Simulation summary

| crystal | symmetry | system | functional | BEEF-vdW-computed energy of adsorption for COOH [eV] | BEEF-vdW-computed energy of adsorption for HCOO [eV] | E<sub>ads</sub>(COOH) − E<sub>ads</sub>(HCOO) (BEEF-vdW) [eV] |
|---|---|---|---|---|---|---|
| Au<sub>8</sub>GeAs<sub>15</sub> | P1 | (100) facet, slab: large | BEEF-vdW, on RPBE's structures | 0.12 | -0.34 | 0.46 |